Computed values

Compound & Space group & Functional & Lowest optical phonon at the zone centre (negative if imaginary) [cm⁻¹] \\
\hline
Be$_{2}$Ge$_{2}$P$_{3}$Bi & No. 5 & DFT-PBEsol & 86.27 \\